Calculated properties

Co4Ru2OsGa5 [P4/mmm]; r2SCAN; atomic volume: 12.3 Å^3/atom
RbLiCdSe2 [I-4m2]; LDA; calculated bandgap: 1.31 eV
Y2Pd4Ga3Sn [P-4m2]; r2SCAN; interband imaginary permittivity ε″ at 3 eV: 8.6; interband imaginary permittivity ε″ at 5 eV: 6.3
NiSn [Pbam]; r2SCAN; N(EF) including spin-orbit coupling: 0.34 per eV per atom
D022 NbAl3 [I4/mmm], -1.5% uniaxial strain along [100], other dimensions held; PET-OMat-S (machine-learned potential); frequency of the lowest Γ-point optical mode (negative values denote imaginary frequencies): 177.0 1/cm
Tl3AgS2 [C2/m]; r2SCAN+rVV10; me* at 8° from the (100) plane normal: 0.22 m_e; electron effective mass along b: 0.93 m_e; electron effective mass at 8° from the c axis: 1.0 m_e
Y2Ni5Si3 [Ibam]; r2SCAN; ΔHf: -0.71 eV atom⁻¹
ZrNi4Zn [F-43m]; r2SCAN; bulk modulus K: 188 GPa
film of cubic MgSe(100) on rhombohedral KPrTe2(0001); r2SCAN+rVV10 with HSE06 band edges (remark: 4f levels left out); valence band discontinuity ΔEv (positive if higher in MgSe): -2.59 eV; conduction band discontinuity ΔEc (positive if higher in MgSe): -1.66 eV
RuIrO4 [I4_1md], neutral Va(Ru), Ru-rich; r2SCAN; defect formation energy: 4.92 eV
BaBiSe3 [C2/m]; r2SCAN shifted to the HSE06 gap with spin–orbit coupling; refractive index at 589 nm for light polarized along b: 2.11; refractive index nearly perpendicular to (100) at a wavelength of 589 nm: 3.71; principal refractive index at 589 nm (axis inclined 6° to c): 4.01
Ba4FeTaO8 [Cmmm]; r2SCAN+U; ΔHf: -2.99 eV atom⁻¹
I-42d ZnSnSb2(110) on I-42d CuAlTe2(110), fit 3; HSE06 (remark: this method missed its lab check); valence band discontinuity ΔEv (positive if higher in ZnSnSb2): 0.63 eV; conduction band discontinuity ΔEc (positive if higher in ZnSnSb2): -1.12 eV
SrCr2O4 [Pmmn], at 300 K; r2SCAN+U; lattice thermal conductivity along the a axis: 17 W/m·K; lattice thermal conductivity along the b axis: 8.7 W/m·K; LTC along the c-axis: 20 W/m·K
Sr2InGaS5 [Cmc21]; r2SCAN; energy separation ΔE to the next valence band: 0.00 eV
AcMgPuO6 [P312]; r2SCAN; formation energy relative to the convex hull: 4 meV atom⁻¹; cohesive energy (E_coh): 5.78 eV atom⁻¹; theoretical density: 7.26 g/cm3; formation energy per atom including spin-orbit coupling: -3.014 eV atom⁻¹
NbS2F2 [P-1], sheet, 2 layers; r2SCAN+D3(BJ); cleavage energy: 0.30 J/m^2
La2MgNi2(110) slab [P4/mbm], outermost layer a half layer of Mg, subsurface La; r2SCAN; outward displacement of the outermost Mg atoms relative to the slab centre: -0.19 Å
CsCuVCl6 [C2]; r2SCAN+U+rVV10; magnetic moment: 0.11 μ_B/atom
Cd3ZnTe4 [P-43m], electrons; r2SCAN with spin–orbit coupling; Seebeck coefficient at 600 K and a carrier concentration of 1e+18 cm⁻³: -290 μV/K; Seebeck coefficient at 600 K and a carrier concentration of 1e+19 cm⁻³: -123 μV/K
Ga2SnGeO7 [Cm]; r2SCAN (remark: doubtful); directionally averaged hole effective mass (harmonic mean): 3.009 m_e
La2AgZn2 [P4/mbm]; r2SCAN; ΔHf: -0.28 eV atom⁻¹
La5MgCo2 [Immm]; r2SCAN; interband imaginary permittivity ε″ at 0.5 eV: 92; interband imaginary permittivity ε″ at 0.75 eV: 63; interband imaginary permittivity ε″ at 1 eV: 36; interband imaginary permittivity ε″ at 1.25 eV: 27; interband imaginary permittivity ε″ at 1.5 eV: 25; interband imaginary permittivity ε″ at 2 eV: 18
CsBi2F7 [Cmmm], at 2.5 GPa; r2SCAN; length of lattice vector a: 7.192 Å; b-axis lattice constant: 11.65 Å; cell parameter along the c axis: 4.487 Å; theoretical density: 6.041 g/cm3; average nearest-neighbor distance: 2.371 Å; shortest bond length from Bi to its first coordination sphere: 2.260 Å
RbNiRhCl6 [P312]; r2SCAN+U+rVV10 shifted to the HSE06 gap; E_onset (direct absorption, α = 1/μm): 3.64 eV; calculated onset energy in excess of the band gap Eg: 0.05 eV; E_onset (direct absorption, α = 10/μm): 3.71 eV; α at 589 nm (direct transitions only): 0.00 per μm; theoretical maximum power conversion efficiency of a 0.5 μm thick solar cell from direct absorption: 0.7 %
Ca3Pt4In7 [C2/m]; r2SCAN; real part of the dielectric function at 633 nm: -13; imaginary part of the dielectric function at 633 nm: 17
SrHg2In2 [I4/mmm]; r2SCAN; G: 16.7 GPa; Young's modulus E: 44.6 GPa; Poisson's ratio σ: 0.34; theoretical density: 8.75 g/cm3; hydrostatic bulk modulus: 43.9 GPa; universal anisotropy index (5G_V/GR + KV/KR − 6): 0.41
La2Ni3PdSb4 [P-4m2]; r2SCAN; interband imaginary permittivity ε″ at 3 eV: 12; interband imaginary permittivity ε″ at 5 eV: 8.1
Hf2MnAl [P4/mmm]; r2SCAN (remark: metallic, and in good metals electrons carry most of the heat); B/G: 1.89; longitudinal speed of sound: 4.80 km s⁻¹; sound velocity vT (shear mode): 2.67 km s⁻¹; mean sound speed: 2.98 km s⁻¹; Debye temperature: 344 K; glass limit of κ_lat: 0.85 W/m·K
CrFe [P4/nmm]; r2SCAN; electric field gradient (EFG) Vzz at chromium nuclei: -0.07 ×10²¹ V/m²; η of the EFG at Cr: 0.00; unsigned quadrupole coupling constant (QCC) of Cr: 0.263 MHz; highest-frequency Cr NQR line: 0.131 MHz; electric field gradient (EFG) Vzz at iron nuclei: 0.09 ×10²¹ V/m²; η of the EFG at Fe: 0.06
GaSnTaO6 [Pnc2]; r2SCAN+rVV10; ΔHf: -2.45 eV atom⁻¹
MnCu4Sn [F-43m]; r2SCAN; atomic volume: 13.8 Å^3/atom